{"compound": "tetragonal Ti2WSn", "space_group": "P4/mmm", "method": "r²SCAN", "electric field gradient Vzz at Ti [×10²¹ V/m²]": -1.06, "quadrupole asymmetry parameter for titanium": 0.00, "magnitude of e²qQ/h at the Ti site [MHz]": 6.31, "max. NQR freq. (Ti) [MHz]": 1.35, "electric field gradient Vzz at W [×10²¹ V/m²]": 23.7, "quadrupole asymmetry parameter for tungsten": 0.00}
{"compound": "rhombohedral K3AgSe2", "space_group": "R-3c", "method": "r2SCAN+rVV10", "electric field gradient Vzz at K [×10²¹ V/m²]": 1.49, "quadrupole asymmetry parameter for potassium": 0.34, "magnitude of e²qQ/h at the K site [MHz]": 2.17, "max. NQR freq. (K) [MHz]": 1.11, "electric field gradient Vzz at Ag [×10²¹ V/m²]": -23.6, "quadrupole asymmetry parameter for silver": 0.00}
{"compound": "trigonal CaPtGeO6", "space_group": "P-31c", "method": "r²SCAN", "electric field gradient Vzz at Ca [×10²¹ V/m²]": -2.24, "quadrupole asymmetry parameter for calcium": 0.00, "magnitude of e²qQ/h at the Ca site [MHz]": 2.21, "max. NQR freq. (Ca) [MHz]": 0.473, "electric field gradient Vzz at Ge [×10²¹ V/m²]": 2.68, "quadrupole asymmetry parameter for germanium": 0.00}
{"compound": "La2Mg4NiRh", "space_group": "Amm2", "method": "r²SCAN", "electric field gradient Vzz at Ni [×10²¹ V/m²]": 6.30, "quadrupole asymmetry parameter for nickel": 0.32, "magnitude of e²qQ/h at the Ni site [MHz]": 24.7, "max. NQR freq. (Ni) [MHz]": 12.5, "electric field gradient Vzz at Rh [×10²¹ V/m²]": 13.0, "quadrupole asymmetry parameter for rhodium": 0.66}
{"compound": "tetragonal V2IrSi2", "space_group": "P4/mbm", "method": "r²SCAN", "electric field gradient Vzz at V [×10²¹ V/m²]": -1.85, "quadrupole asymmetry parameter for vanadium": 0.46, "magnitude of e²qQ/h at the V site [MHz]": 2.32, "max. NQR freq. (V) [MHz]": 0.487, "quadrupole asymmetry parameter for silicon": 0.97}
{"compound": "triclinic tribarium tungstate", "space_group": "P-1", "method": "r²SCAN", "electric field gradient Vzz at W [×10²¹ V/m²]": 4.89, "quadrupole asymmetry parameter for tungsten": 0.35}
{"compound": "tetragonal HfTi2Rh", "space_group": "P4/mmm", "method": "r²SCAN", "electric field gradient Vzz at Hf [×10²¹ V/m²]": 11.2, "quadrupole asymmetry parameter for hafnium": 0.00, "magnitude of e²qQ/h at the Hf site [MHz]": 912, "max. NQR freq. (Hf) [MHz]": 196, "electric field gradient Vzz at Ti [×10²¹ V/m²]": 0.51, "quadrupole asymmetry parameter for titanium": 0.00}
{"compound": "scheelite-type barium tungstate", "method": "r²SCAN", "electric field gradient Vzz at O [×10²¹ V/m²]": 1.79, "quadrupole asymmetry parameter for oxygen": 0.37, "magnitude of e²qQ/h at the O site [MHz]": 1.11, "max. NQR freq. (O) [MHz]": 0.324}